- copper magnesium iron oxide Cu16Mg7FeO32 (C2): r2SCAN+U ΔE_f -1.2 eV atom⁻¹